Al2 Mg2 S5 [P-3m1, #164], point defect N_S, defect at 2d (1/3, 2/3, 0.39), optimal synthesis conditions for its formation by r2SCAN+rVV10 with HSE06 band edges (remark: further charges may be stable) -> formation energy with Fermi level at valence band top (charge 0) 1.98 eV, formation energy with Fermi level at valence band top (charge -1) 2.56 eV
Fe5 Pd7 [C2/m, #12] by r2SCAN -> elastic constant (C11) 291 GPa, elastic constant (C12) 160 GPa, elastic constant (C13) 109 GPa, elastic constant (C22) 238 GPa, elastic constant (C23) 119 GPa, elastic constant (C33) 283 GPa
Mn2 O4 Zn1 [Cm, #8] by r2SCAN+U -> shear modulus 58.9 GPa, Young's modulus 159 GPa, Poisson ratio 0.35, density 5.26 g/cm³, hydrostatic bulk modulus 171 GPa, universal anisotropy index 0.77; vs experiment: Mn2 O4 Zn1 (I41/amd): bulk modulus = 197 GPa; Mn2 O4 Zn1 (hetaerolite, I41/amd): density = 5.18 g/cm³
Sn2Si2CGe3 [Pmm2] by PBEsol (remark: without LO-TO splitting) -> top optical phonon 481 cm-1
Cs1 Nb1 S4 Tl2 [I-42m, #121] by r2SCAN+rVV10 shifted to the HSE06 gap -> onset of direct absorption at 1 per μm 3.22 eV, computed onset above band gap 0.05 eV, onset of direct absorption at 10 per μm 3.45 eV, direct absorption at 589 nm 0.00 per μm, efficiency of an ideal solar cell 0.5 μm thick by direct absorption 2.6 %
interface of Ge₀.₇₈₁₂₅Si₀.₂₁₈₇₅ with Sn₀.₀₉₃₇₅Si₀.₉₀₆₂₅, pseudomorphic on Si₀.₅Ge₀.₅(001) by HSE06 + spin-orbit coupling -> computed first layer's gap 0.832 eV, computed second layer's gap 0.839 eV
Ba2 O6 Sn1 Ti1 [P4/mmm, #123], keeping the Ba₂ZrSnO₆ lattice by PBEsol -> lowest optical phonon at the zone centre (negative if imaginary) -333.0 cm⁻¹, mean electronic relative permittivity 5.758, long-wavelength refractive index (mean over directions) 2.400
Cu1 In3 Y8 [P6₃mc, #186] by r2SCAN -> mean Bader charge (Y) 1.26 e, mean Bader charge (Cu) -2.71 e, mean Bader charge (In) -2.46 e